Simulation summary

Calculations on Sc2HfP2 [Immm] with r2SCAN meta-GGA yield an energy of formation of -1.2 eV/atom.

Calculations on holes in HgCd2Se3 [Cc] with HSE06 + SOC yield a highest power factor over relaxation time (300 K) of 6.3 ×10¹⁰ W/(m K² s), a highest power factor over relaxation time (600 K) of 22 ×10¹⁰ W/(m K² s) and a highest power factor over relaxation time (900 K) of 42 ×10¹⁰ W/(m K² s).

Calculations on BeCs4Sb2 [R-3m] with MACE-MPA-0 (machine-learned potential) yield a lowest optical phonon at the zone centre (negative if imaginary) of 26.89 cm⁻¹.

Calculations on InO2Ti4Zn [P-6m2] (biaxially strained by +2.4% in the (10-10) plane) with r2SCAN meta-GGA yield a volume of 14 Å³/atom.

With r2SCAN meta-GGA, we obtain for B2Ir5Y2Zn [P4/mbm] a nearest neighbours (Ir–B) of 2.23 Å, a nearest neighbours (Ir–Zn) of 2.70 Å and a nearest neighbours (Y–B) of 2.70 Å.

Calculations on Cu3O6Pt [R3] (temp. 300 K) with r2SCAN meta-GGA yield a frequency below which heat is carried in 100 nm grains (50%) of 88 cm-1 and a frequency below which heat is carried in 100 nm grains (90%) of 208 cm-1.

With r2SCAN meta-GGA, we obtain for CoMn2NZn [P4/mmm] a resistivity times mean free path along worst axis of 21.4 ×10⁻¹⁶ Ω m² and a spin polarisation of current of 3 %.

With r2SCAN meta-GGA, we obtain for the InNaS2 (10-14) surface [R-3m] (outermost layer S, subsurface NaIn) a surface energy of 0.3 J/m2.

Calculations on AsInPd6 [P4/mmm] with r2SCAN meta-GGA yield an electrons per atom (filled shells, As 4s) of 1.7, a band centre from the Fermi level (filled shells, As 4s) of -11.33 eV, an electrons per atom (filled shells, As 4p) of 3.2 and a band centre from the Fermi level (filled shells, As 4p) of -4.97 eV.

Calculations on the FeO6TaTi (100) surface [P42nm] (outermost layer 3 O, subsurface FeTiTa, from the bulk band edges) with r²SCAN+U yield a surface ionization energy of 8.0 eV.

With r²SCAN+rVV10, we obtain for MnTe [Pnma] an energy of formation of -0.5 eV/atom. As measured, MnTe (hexagonal, P63/mmc) has a formation enthalpy of -109.2 kJ/mol (298 K).

With r2SCAN meta-GGA, we obtain for CuIrNi [Cmcm] a plasma frequency of 4.50 eV, a rms Fermi velocity of 3.23 ×10⁵ m/s, a resistivity times mean free path of 8.89 ×10⁻¹⁶ Ω m², a lowest plasma frequency of 3.34 eV, a highest plasma frequency of 5.26 eV and a resistivity times mean free path along best axis of 6.83 ×10⁻¹⁶ Ω m².

Calculations on the Ti_i defect in alpha-PbO2-type O2Ti with r²SCAN with HSE06 band edges (remark: further charges may be stable) yield a unpaired electrons (charge +4) of 0.00, a unpaired electrons (charge +3) of 1, a unpaired electrons (charge +2) of 0.00 and a unpaired electrons (charge +1) of 1.

With HSE06 + SOC, we obtain for Al0.4375Ga0.5625Sb/In0.9375Ga0.0625As on GaSb(001) an electron barrier from the first layer into the second of -1.260 eV, a hole barrier from the first layer into the second of 0.381 eV, a calculated first layer's gap of 1.120 eV and a calculated second layer's gap of 0.241 eV.

Calculations on the ordered In0.75Al0.25N (001) surface [Cm] (outermost layer half a layer of In, subsurface In and N, from the bulk band edges) with HSE06 hybrid DFT yield a surface ionization energy of 5.2 eV.

Calculations on Fe2AsS3 [Pm] with r2SCAN meta-GGA yield an elastic constant (C11) of 284 GPa, an elastic constant (C12) of 102 GPa, an elastic constant (C13) of 48.9 GPa, an elastic constant (C22) of 239 GPa, an elastic constant (C23) of 39.3 GPa and an elastic constant (C33) of 371 GPa.

With mBJ, we obtain for ordered Mg0.875Zn0.125O [R-3m] a hole mass (harmonic mean over directions) of 1.960 m_e.

Calculations on the PtTe5 (001) surface [P21/m] with r2SCAN meta-GGA yield a work function of 4.8 eV.

With r2SCAN meta-GGA, we obtain for AlMgZn11 [C2/m] an absorption of a small sphere in water (400 to 700 nm) of 5.7 μm²/μm³ and an absorption of a small sphere in water (700 to 1350 nm) of 1.7 μm²/μm³.

With r²SCAN+rVV10, we obtain for the (0001) surface of HgGaSbTe [R3m] (ending in half a plane of Hg over Sb and, on the other side, ending in half a plane of Hg over Te) a mean surface energy of 0.61 J/m² and a mean tensile surface stress averaged over directions of 0.9 N/m.

Calculations on K3S4Ta [Pnma] with r²SCAN+rVV10 yield a hole mass (along b) of 1.8 m_e, a hole mass (along a) of 2.2 m_e and a hole mass (along c) of 4.7 m_e.

Calculations on the Cu_Mg defect in zinc-blende MgSe [F-43m] (growth conditions giving the lowest defect formation energy) with r²SCAN+rVV10 with HSE06 band edges yield a formation energy with Fermi level at valence band top (charge +3) of 1.47 eV, a formation energy with Fermi level at valence band top (charge +1) of 0.48 eV, a formation energy with Fermi level at valence band top (charge 0) of 0.96 eV and a formation energy with Fermi level at valence band top (charge -1) of 2.60 eV.

With r²SCAN+SOC, we obtain for Mn substituting for Ta in D022 TaAl3 [I4/mmm] (20% Mn) a density of states within about 0.4 eV of the Fermi level of 0.188 states/eV per atom, a net spin moment of the cell of 2.384 μB, a largest spin moment on one atom of 2.922 μB and a largest orbital moment on one atom, in size of 0.030 μB.

Calculations on F7ScV [Cmcm] with r²SCAN+U and HSE06 (remark: has imaginary modes) yield an electronic permittivity of 2.49, a refractive index of 1.58, a birefringence of 0.029, a reflectance below the gap of 0.050, an electronic polarisability of 9.05 Å³ per formula unit and a highest polar longitudinal frequency of 802 cm-1.

Calculations on amorphous 52.4HfO2·20Al2O3·17.9Y2O3·9.7ZrO2 with r²SCAN with HSE06's shift (remark: a learned potential made the glass) yield a calculated Tauc gap of 5.639 eV and a refractive index at 633 nm of 1.951.

With HSE06 + SOC, we obtain for GaAs1−xPx (x = 0.0625)/AlP grown on AlP(001) an electron barrier from the first layer into the second of -0.566 eV, a hole barrier from the first layer into the second of 1.29 eV, a calculated first layer's gap of 1.53 eV and a calculated second layer's gap of 2.25 eV.

With HSE06 + SOC, we obtain for Ba2Ca2P2Se [I4/mmm] a undoped Seebeck coefficient (600 K) of -228 μV/K and a undoped Seebeck coefficient (900 K) of -196 μV/K.

Calculations on the C_O defect in NOTa [C2/m] (4i position, fractional coordinates 0.36, 0, 0.79) with r²SCAN with HSE06 band edges (remark: further charges may be stable) yield a transition level above valence band (+4/-2) of 1.96 eV and a transition level below conduction band (+4/-2) of 1.42 eV.

With r²SCAN+rVV10, we obtain for Cs3In2I5Br2 [I4/mmm] an absorption of a small sphere in water (400 to 700 nm) of 3.5 μm²/μm³ and an absorption of a small sphere in water (700 to 1350 nm) of 17 μm²/μm³.

With SevenNet-l3i5 (machine-learned potential), we obtain for Nb3Pt8V [Immm] (remark: without LO-TO splitting) a top optical phonon of 207 cm-1.

Calculations on O6SrW2 [C2/m] with r²SCAN+U yield a bulk over shear modulus of 2.47, a longitudinal sound speed of 4.61 km/s, a transverse sound speed of 2.37 km/s, a mean sound speed of 2.65 km/s, a Debye temperature of 324 K and a minimum lattice thermal conductivity of 0.88 W/(m K).

With r2SCAN meta-GGA, we obtain for Pd6TaZn [P4/mmm] a lattice constant a of 3.923 Å, a lattice constant c of 7.734 Å, a density of 12.34 g/cm³ and a mean distance to the nearest neighbour of 2.746 Å.